Simulation summary

crystal, space group, system, method, calculated band gap E_g [eV], expt.
L12 Pt₃Pd, -, cell parameters taken from Pt₃Ag, DFT-HSE06, 0.00, -
α-TiAu, -, "+1.6% uniaxial deformation along [001], cell otherwise fixed", DFT-HSE06, 0.00, -
Zr₈Pd, "I4/mmm, No. 139", -, DFT-PBEsol, 0.00, -
MgIrF6, R-3, -, DFT-HSE06, 2.11, -
Al2Se3, Pna21, at 6 GPa, PBE0, 2.40, "Al2Se3 (defect wurtzite, P63mc) at ambient pressure: band gap 3.1 eV (300 K)"
ordered Mg₀.₅Hg₀.₅S, "Pna2₁, No. 33", -, DFT-HSE06, 2.36, -
RhSbTe, P21/c, -, DFT-HSE06, 0.00, -
Ti₃SbO₂, "P3̄m1, No. 164", at 3 gigapascals, DFT-PBEsol, 0.00, -
Ba6PdTe3, P-3m1, -, r2SCAN+rVV10, 0.00, -
Ba₂CaF₈, "Cm, No. 8", -, DFT-r2SCAN, 1.29, -
Nb₃Ru₅Ni₄, "Pmmm, No. 47", under biaxial strain of -1% in the (100) plane, HISS, 0.00, -
Mg2Zn2SSe3, P3m1, +2% uniaxial strain along [11-20], r2SCAN+D3(BJ)-ATM, 2.12, -